Simulation summary

## Sc5ZnGa4 in P4/mmm
DFT-r2SCAN results
elastic stiffness constant C11: 106 GPa
elastic stiffness constant C12: 70.4 GPa
elastic stiffness constant C13: 74.9 GPa
elastic stiffness constant C33: 105 GPa
elastic stiffness constant C44: 78.8 GPa
elastic stiffness constant C66: 78.2 GPa